We ran DFT-r2SCAN on LaInO2 in P-3m1, trigonal and found that its unit-cell volume (Z = 2) is 193.6 Å³.
We ran DFT-PBEsol on Zr4AuHgC2 in P-6m2, hexagonal and found that its unit cell volume (Z = 1) is 136.0 Å³.
We ran DFT (LDA) on α-CaF2 and found that its cell volume V (12 atoms) is 151.1 Å³ and its volume per atom is 12.59 Å³.
We ran PET-OMAD-S (machine-learned potential) on SrMgGe in Pnma and found that its unit cell volume is 301.4 Å³ and its number of atoms in the cell is 12.
We ran r2SCAN+rVV10 on RbTaOF4 in Immm, orthorhombic and found that its volume of the conventional unit cell is 280.7 Å³ and its number of atoms in the cell is 14.
When Cs2PoI6 in Fm-3m, cubic is calculated with optB88-vdW, the unit-cell volume (Z = 4) is 1719 Å³.
When ThMg3Rh4 in R-3m is calculated with DFT-r2SCAN, the volume of the unit cell (hexagonal axes, Z = 3) is 402.7 Å³.
We ran DFT-r2SCAN on Y4Ti3GeO14 in R-3m, rhombohedral and found that its volume of the conventional unit cell (hexagonal axes, 66 atoms) is 761.6 Å³.
We ran DFT-PBEsol on CuHg2GaSe3S in Cm and found that its conventional cell volume is 384.7 Å³, its number of formula units Z is 2 and its volume per atom is 24.04 Å³.
When HfZrW2Cr2 in Imm2, orthorhombic is calculated with DFT-PBE, the unit cell volume is 202.1 Å³ and the number of formula units Z is 2.
We ran DFT-r2SCAN on VNi6Al3 in P2_1/m, monoclinic and found that its volume of the conventional unit cell (Z = 2) is 229.2 Å³.
We ran DFT-r2SCAN on CuPS in Imm2, orthorhombic and found that its volume of the conventional unit cell (12 atoms) is 206.2 Å³.